Calculated properties

According to r²SCAN, Ba2OS (R-3m) has a total magnetization of 0.00 μB per formula unit.
According to r2SCAN+rVV10, K16LiV8Mn7H48 (P-3m1) has a total magnetization of 14.00 μB per formula unit.
At the r2SCAN+rVV10 level, Na2MgI2Br2 (Cmmm) shows a total magnetization of 0.00 μB per formula unit.
According to r²SCAN, YHf3N3 (I4132) has a total magnetization of 0.00 μB per formula unit.